Simulation summary

formula, symmetry, case, method, remark, result
Ba2Re6S11, R-3c, -, r²SCAN, -, nearest-neighbour bond length d(Re–S) 2.37 angstrom; nearest-neighbour bond length d(Ba–S) 3.14 angstrom
Nb8Ru, I4/mmm, -, r²SCAN, -, cell volume per atom 17 Å³/atom
AlNi2Zr5, I4/mmm, -, r²SCAN, -, Zr 4d orbital occupancy per atom 3.2; mean energy of the filled zirconium 4d states measured from the Fermi level -1.82 eV; Ni 3d orbital occupancy per atom 8.8; mean energy of the filled nickel 3d states measured from the Fermi level -2.19 eV; Al 3p orbital occupancy per atom 2.4; mean energy of the filled aluminum 3p states measured from the Fermi level -2.19 eV
GeO4Si, Pnc2, -, r²SCAN, -, cell volume per atom 8 Å³/atom
O6Sc2Sr3, I4/mmm, "antisite scandium on the strontium sublattice, at (0, 0, 0) on Wyckoff site 2a, growth optimized to form this defect", r2SCAN with HSE06 band edges, further charges may be stable, formation energy for EF in the middle of the band gap -0.54 eV
YIr4In, F-43m, -, r²SCAN, -, N(EF) including spin-orbit coupling 0.86 per eV per atom
C4H11GaN2S2, P21/c, -, r2SCAN+rVV10, -, average net Bader charge per N atom -1.12 e; average net Bader charge per H atom 0.16 e; average net Bader charge per Ga atom 1.31 e; average net Bader charge per C atom 0.30 e; average net Bader charge per S atom -1.03 e
RbPrMn4P4, P4/mmm, -, r²SCAN, 4f moments left out, total magnetic moment per atom 0.0 μB/atom
NiGeF6, P-31c, -, r2SCAN+U shifted to the HSE06 gap, -, long-wavelength limit of the optical refractive index n∞ 1.50; clamped-ion dielectric permittivity ε(∞) 2.26; real part of the complex refractive index at 589 nm 1.51; long-wavelength refractive-index anisotropy 0.004; birefringence Δn at 589 nm 0.005; νd 82
AgBaBiCa, F-43m, -, HSE06, -, theoretical E_gap 0.2 eV
InPtYb, P-62m, -, r²SCAN, -, average volume of ytterbium atoms by Bader partitioning 16.0 Å3; average volume of platinum atoms by Bader partitioning 27.8 Å3; average volume of indium atoms by Bader partitioning 21.1 Å3
AlInP2, P-4m2, magnesium-for-indium substitution, r2SCAN with HSE06 band edges, -, number of unpaired electrons (q = 0) 1; number of unpaired electrons (q = -1) 0.00
Pd2AlGa, P4/mmm, 3 + 3 superlattice, r²SCAN, -, elastic Debye temperature θD 297.8 K
CdBeO2, Pna21, -, r²SCAN, -, energy above the convex hull 90 meV atom⁻¹; cohesive energy 4.67 eV per atom; crystal density 6.07 g/cc
Ge2Ru6Si, P-62m, -, optB88-vdW, -, density of states within about 0.4 eV of the Fermi energy 1.206 states/eV per atom
Fe6PdRh, Cmmm, -, r²SCAN, -, Vzz(Rh) 5.57 ×10²¹ V/m²; Rh-site field-gradient asymmetry parameter 0.05; Vzz(Pd) 1.63 ×10²¹ V/m²; Pd-site field-gradient asymmetry parameter 0.26; unsigned quadrupole coupling constant (QCC) of Pd 26.0 MHz; frequency of the uppermost Pd NQR line 7.69 MHz